formula, space group, theory, result
YRu₂P₂, "I4/mmm, No. 139", GGA-PBEsol, "ω_p,min over all directions 3.75 eV; highest Drude plasma frequency along any direction 5.29 eV; root-mean-square Fermi speed ⟨v_F²⟩^(1/2) 5.45 10⁵ m/s; resistivity–MFP product 15.5 10⁻¹⁶ Ω m²; minimum ρλ over the transport axes 11.2 10⁻¹⁶ Ω m²; worst-axis ρλ product 19.3 10⁻¹⁶ Ω m²"
ZrNiGa, "P6̄2m, No. 189", r²SCAN, "ω_p,min over all directions 0.89 eV; highest Drude plasma frequency along any direction 4.80 eV; root-mean-square Fermi speed ⟨v_F²⟩^(1/2) 4.15 10⁵ m/s; resistivity–MFP product 25.2 10⁻¹⁶ Ω m²; minimum ρλ over the transport axes 9.1 10⁻¹⁶ Ω m²; worst-axis ρλ product 228.7 10⁻¹⁶ Ω m²"
Lu₂NBr₂, "P3̄m1, No. 164", r2SCAN+rVV10, "ω_p,min over all directions 0.75 eV; highest Drude plasma frequency along any direction 4.12 eV; root-mean-square Fermi speed ⟨v_F²⟩^(1/2) 5.96 10⁵ m/s; resistivity–MFP product 26.2 10⁻¹⁶ Ω m²; minimum ρλ over the transport axes 17.9 10⁻¹⁶ Ω m²; worst-axis ρλ product 433.1 10⁻¹⁶ Ω m²"
Ti₂Nb₃Ga₃, "I4/m, No. 87", r²SCAN, "ω_p,min over all directions 2.37 eV; highest Drude plasma frequency along any direction 3.54 eV; v_F 2.67 10⁵ m/s; resistivity–MFP product 18.5 10⁻¹⁶ Ω m²; minimum ρλ over the transport axes 14.3 10⁻¹⁶ Ω m²; worst-axis ρλ product 21.7 10⁻¹⁶ Ω m²"